Calculated properties

formula, space group, method, result
CdGaON, Pca21, DFT (r2SCAN), electron DOS effective mass 0.15 m_e; effective density of states in the conduction band at room temperature 1.5e+18 per cm³; spacing of the two lowest CBs 3.66 eV; hole effective mass 1.5 m_e; DOS effective mass m*_DOS (holes) 2.4 m_e; valence-band effective DOS at room temperature 9.2e+19 per cm³
NbRbF5, C2/c, DFT (r2SCAN), electron DOS effective mass 15 m_e; effective density of states in the conduction band at room temperature 1.5e+21 per cm³; gap to the next-higher conduction band in the same spin channel 0.00 eV; energy distance to the bottom of the conduction band of opposite spin 0.48 eV; hole effective mass 4.4 m_e; DOS effective mass m*_DOS (holes) 14 m_e
RbBa2(N3)5, P2/c, DFT (r2SCAN), electron DOS effective mass 2.0 m_e; effective density of states in the conduction band at room temperature 7.2e+19 per cm³; spacing of the two lowest CBs 0.05 eV; hole effective mass 7.6 m_e; DOS effective mass m*_DOS (holes) 6.3 m_e; valence-band effective DOS at room temperature 4e+20 per cm³
MoNb12O33, P1, DFT (r2SCAN), electron DOS effective mass 1.1 m_e; effective density of states in the conduction band at room temperature 2.8e+19 per cm³; spacing of the two lowest CBs 0.14 eV; hole effective mass 8.0 m_e; DOS effective mass m*_DOS (holes) 7.3 m_e; valence-band effective DOS at room temperature 5e+20 per cm³
AlCrWO6, P-31c, r²SCAN+U, electron DOS effective mass 3.5 m_e; effective density of states in the conduction band at room temperature 1.7e+20 per cm³; gap to the next-higher conduction band in the same spin channel 0.00 eV; hole effective mass 7.6 m_e; DOS effective mass m*_DOS (holes) 15 m_e; valence-band effective DOS at room temperature 1.4e+21 per cm³
OsAc2TlO8, P-1, DFT (r2SCAN), electron DOS effective mass 2.4 m_e; effective density of states in the conduction band at room temperature 9.5e+19 per cm³; gap to the next-higher conduction band in the same spin channel 0.18 eV; hole effective mass 7.0 m_e; DOS effective mass m*_DOS (holes) 7.0 m_e; valence-band effective DOS at room temperature 4.6e+20 per cm³
IrSc2O6, P42/mnm, DFT (r2SCAN), electron DOS effective mass 2.1 m_e; effective density of states in the conduction band at room temperature 7.9e+19 per cm³; gap to the next-higher conduction band in the same spin channel 0.05 eV; hole effective mass 1.5 m_e; DOS effective mass m*_DOS (holes) 1.6 m_e; valence-band effective DOS at room temperature 5e+19 per cm³
CdRuLi2H6, Cm, DFT (r2SCAN), electron DOS effective mass 2.1 m_e; effective density of states in the conduction band at room temperature 7.9e+19 per cm³; spacing of the two lowest CBs 0.21 eV; hole effective mass 3.6 m_e; DOS effective mass m*_DOS (holes) 6.9 m_e; valence-band effective DOS at room temperature 4.5e+20 per cm³
InTlCs2Cl4, P2/m, r²SCAN+rVV10, electron DOS effective mass 0.51 m_e; effective density of states in the conduction band at room temperature 9.2e+18 per cm³; spacing of the two lowest CBs 0.55 eV; hole effective mass 2.9 m_e; DOS effective mass m*_DOS (holes) 3.2 m_e; valence-band effective DOS at room temperature 1.5e+20 per cm³
AlK2RbF6, P21/c, DFT (r2SCAN), electron DOS effective mass 0.55 m_e; effective density of states in the conduction band at room temperature 1e+19 per cm³; spacing of the two lowest CBs 1.90 eV; hole effective mass 19 m_e; DOS effective mass m*_DOS (holes) 18 m_e; valence-band effective DOS at room temperature 1.9e+21 per cm³
TlCaLaCl6, P-31c, r²SCAN+rVV10, electron DOS effective mass 40 m_e; effective density of states in the conduction band at room temperature 6.4e+21 per cm³; spacing of the two lowest CBs 0.00 eV; hole effective mass 1.0 m_e; DOS effective mass m*_DOS (holes) 0.96 m_e; valence-band effective DOS at room temperature 2.3e+19 per cm³
Sr3CoTi2O9, P-3m1, r²SCAN+U, electron DOS effective mass 2.7 m_e; effective density of states in the conduction band at room temperature 1.1e+20 per cm³; gap to the next-higher conduction band in the same spin channel 0.03 eV; hole effective mass 1.9 m_e; DOS effective mass m*_DOS (holes) 4.6 m_e; valence-band effective DOS at room temperature 2.4e+20 per cm³
WU3Tl2O12, P-1, r²SCAN+U, electron DOS effective mass 29 m_e; effective density of states in the conduction band at room temperature 3.8e+21 per cm³; gap to the next-higher conduction band in the same spin channel 0.00 eV; DOS effective mass m*_DOS (holes) 26 m_e; valence-band effective DOS at room temperature 3.4e+21 per cm³; VB1–VB2 splitting in the spin channel of the VBM 0.02 eV
Cd2DySbO6, R3, DFT (r2SCAN), electron DOS effective mass 0.30 m_e; effective density of states in the conduction band at room temperature 4e+18 per cm³; spacing of the two lowest CBs 3.13 eV; hole effective mass 4.0 m_e; DOS effective mass m*_DOS (holes) 6.3 m_e; valence-band effective DOS at room temperature 4e+20 per cm³
Ru2Ca4O9, P21/c, DFT (r2SCAN), electron DOS effective mass 5.9 m_e; effective density of states in the conduction band at room temperature 3.6e+20 per cm³; gap to the next-higher conduction band in the same spin channel 0.00 eV; hole effective mass 5.4 m_e; DOS effective mass m*_DOS (holes) 7.4 m_e; valence-band effective DOS at room temperature 5.1e+20 per cm³
NaEu(SeO4)2, P-1, DFT (r2SCAN), electron DOS effective mass 13 m_e; effective density of states in the conduction band at room temperature 1.2e+21 per cm³; gap to the next-higher conduction band in the same spin channel 0.00 eV; energy distance to the bottom of the conduction band of opposite spin 3.93 eV; hole effective mass 11 m_e; DOS effective mass m*_DOS (holes) 9.8 m_e
NpLaSr2O6, P21/c, DFT (r2SCAN), electron DOS effective mass 28 m_e; effective density of states in the conduction band at room temperature 3.7e+21 per cm³; gap to the next-higher conduction band in the same spin channel 0.00 eV; hole effective mass 26 m_e; DOS effective mass m*_DOS (holes) 12 m_e; valence-band effective DOS at room temperature 1e+21 per cm³
In5AuTe8, C2, r²SCAN+rVV10, electron DOS effective mass 0.13 m_e; effective density of states in the conduction band at room temperature 1.2e+18 per cm³; spacing of the two lowest CBs 0.53 eV; hole effective mass 0.48 m_e; DOS effective mass m*_DOS (holes) 0.71 m_e; valence-band effective DOS at room temperature 1.5e+19 per cm³
TlRb3Te4, Immm, r²SCAN+rVV10, electron DOS effective mass 1.4 m_e; effective density of states in the conduction band at room temperature 4.3e+19 per cm³; spacing of the two lowest CBs 1.30 eV; hole effective mass 1.7 m_e; DOS effective mass m*_DOS (holes) 3.1 m_e; valence-band effective DOS at room temperature 1.4e+20 per cm³
In3PdNa4O8, C2/m, DFT (r2SCAN), electron DOS effective mass 3.3 m_e; effective density of states in the conduction band at room temperature 1.5e+20 per cm³; gap to the next-higher conduction band in the same spin channel 0.37 eV; hole effective mass 8.4 m_e; DOS effective mass m*_DOS (holes) 10 m_e; valence-band effective DOS at room temperature 8.2e+20 per cm³
Th2CeN4, Pbam, DFT (r2SCAN), electron DOS effective mass 3.6 m_e; effective density of states in the conduction band at room temperature 1.7e+20 per cm³; spacing of the two lowest CBs 0.00 eV; hole effective mass 1.6 m_e; DOS effective mass m*_DOS (holes) 3.6 m_e; valence-band effective DOS at room temperature 1.7e+20 per cm³
Rb5LiO2Te, P4/mmm, r²SCAN+rVV10, electron DOS effective mass 0.42 m_e; effective density of states in the conduction band at room temperature 6.9e+18 per cm³; spacing of the two lowest CBs 1.93 eV; hole effective mass 2.6 m_e; DOS effective mass m*_DOS (holes) 8.3 m_e; valence-band effective DOS at room temperature 6e+20 per cm³
MoTlCl5, P-1, r²SCAN+U+rVV10, electron DOS effective mass 1.6 m_e; effective density of states in the conduction band at room temperature 5e+19 per cm³; gap to the next-higher conduction band in the same spin channel 0.06 eV; energy distance to the bottom of the conduction band of opposite spin 1.27 eV; hole effective mass 1.8 m_e; DOS effective mass m*_DOS (holes) 2.3 m_e
Nd3LaRb4Se8, R-3m, r²SCAN+rVV10, electron DOS effective mass 1.1 m_e; effective density of states in the conduction band at room temperature 3e+19 per cm³; spacing of the two lowest CBs 0.00 eV; hole effective mass 0.83 m_e; DOS effective mass m*_DOS (holes) 1.6 m_e; valence-band effective DOS at room temperature 5.1e+19 per cm³